Computed values

DFT-r2SCAN run on LaCo9Si4 (I4/mcm) finished: product of resistivity and electron mean free path along the least favourable axis = 29.7 ×10⁻¹⁶ Ω m², current spin polarization = 95 %
DFT-r2SCAN run on tetragonal Ca5Zn3 (P4/mmm) finished: product of resistivity and electron mean free path along the least favourable axis = 14.5 ×10⁻¹⁶ Ω m²
r2SCAN+rVV10 run on tetragonal Ag3Ba2Sb4Sn (P-4m2) finished: product of resistivity and electron mean free path along the least favourable axis = 382 ×10⁻¹⁶ Ω m²
DFT-r2SCAN run on orthorhombic C2TaV3 (Imma) finished: product of resistivity and electron mean free path along the least favourable axis = 12.6 ×10⁻¹⁶ Ω m²
DFT-r2SCAN run on tetragonal AlPdZn (I4mm) finished: product of resistivity and electron mean free path along the least favourable axis = 14.2 ×10⁻¹⁶ Ω m²
r2SCAN+rVV10 run on tetragonal AgBi4Pt3Sr2 (P-4m2) finished: product of resistivity and electron mean free path along the least favourable axis = 35.6 ×10⁻¹⁶ Ω m²
DFT-r2SCAN run on Y4Rh9Ge5 (R-3m) finished: product of resistivity and electron mean free path along the least favourable axis = 33.7 ×10⁻¹⁶ Ω m²
DFT-r2SCAN run on tetragonal ordered Zr2Sn0.5Ge0.5 (P4/mcc) finished: product of resistivity and electron mean free path along the least favourable axis = 31.9 ×10⁻¹⁶ Ω m²
r2SCAN+rVV10 run on hexagonal AuBiLa (P63/mmc) finished: product of resistivity and electron mean free path along the least favourable axis = 340 ×10⁻¹⁶ Ω m²
DFT-r2SCAN run on monoclinic AgCaIn3 (P21/m) finished: product of resistivity and electron mean free path along the least favourable axis = 36.3 ×10⁻¹⁶ Ω m²
DFT-r2SCAN run on monoclinic InLa2Mg3Ni2 (Cm) finished: product of resistivity and electron mean free path along the least favourable axis = 54.0 ×10⁻¹⁶ Ω m²
DFT-r2SCAN run on monoclinic Ba2GeIn2 (C2/m) finished: product of resistivity and electron mean free path along the least favourable axis = 95.4 ×10⁻¹⁶ Ω m²